Crystal; Space group; Theory; Result
TiNbFe2; P4/mmm; DFT-r2SCAN; "average Ti Bader charge 1.25 e; average Nb Bader charge 0.73 e; average Fe Bader charge -0.99 e"
LiSnS2; R-3m; DFT-r2SCAN; "average Li Bader charge 0.90 e; average Sn Bader charge 1.35 e; average S Bader charge -1.12 e"